| Formula | Space group | Functional | DOS at the Fermi level [per eV per atom] |
|---|---|---|---|
| Ta5Zn | Cmmm | r²SCAN | 0.97 |
| Sr5Bi3 | P63/mcm | r2SCAN+rVV10 | 0.053 |